Calculated properties

HSE12s run on In2Te5 in I4/m, -4.5% biaxial strain in the (001) plane, other dimensions held finished: lowest zone-center optical phonon frequency (negative if imaginary) = 44.25 1/cm
HSE06 + spin-orbit coupling run on ZnCo2Se4 in Fd-3m finished: undoped electrical conductivity over relaxation time at 600 K = 0.0021 ×10¹⁸ per Ω m s, undoped electrical conductivity over relaxation time at 900 K = 0.071 ×10¹⁸ per Ω m s